Simulation summary

MgZnAl in Pnma
functional: r²SCAN
Im ε_inter at ħω = 0.5 eV: 69
Im ε_inter at ħω = 0.75 eV: 62
Im ε_inter at ħω = 1 eV: 56
Im ε_inter at ħω = 1.25 eV: 67
Im ε_inter at ħω = 1.5 eV: 38
Im ε_inter at ħω = 2 eV: 33

SrCuScSe3 in P21/m, La_Sr center, at the chemical potential limit most favorable to the defect
functional: r²SCAN with HSE06 band edges
formation energy E_f of the defect with charge +1 for a Fermi level at the top of the valence band: -0.32 eV
formation energy E_f of the defect with charge 0 for a Fermi level at the top of the valence band: 0.95 eV